DFT results

MS2 predicts that ordered AgAlSe0.5S1.5 in C2 has a ΔE_mix vs. I-42d AgAlSe2 and I-42d AgAlS2 of 3.454 meV/atom.